Mg8 Pd6 Sc1 (space group R-3) / r²SCAN / C<sub>abs</sub>/V of a small sphere in water (400–700 nm): 27 μm²/μm³ / C<sub>abs</sub>/V of a small sphere in water (700–1350 nm): 3.8 μm²/μm³
Al2 Rh1 Ru1 (space group P4/mmm) / r²SCAN / product of resistivity and electron mean free path along the least favourable axis: 11.3 ×10⁻¹⁶ Ω m²
Bi3 Cu1 Ti5 (space group P6<sub>3</sub>/mcm) / r²SCAN / E<sub>form</sub>: -0.22 eV/atom
C<sub>15</sub>H<sub>18</sub>N<sub>2</sub>O (space group P-1) / r2SCAN+rVV10 / m<sub>h</sub>* (4° from a*): 5.4 mₑ / hole effective mass at 2° from the b axis: 14 mₑ